Within RPA, on RPBE's structures, the (001) surface of TiTc [Pm-3m] (sites: 2) is found to have an adsorption energy of CO in the RPA of -2.85 eV.
Within RPA, on RPBE's structures, the RePt$_3$(0001) surface [R$\bar{3}$m] (sites: 2) is found to have an adsorption energy of CO in the RPA of -1.07 eV.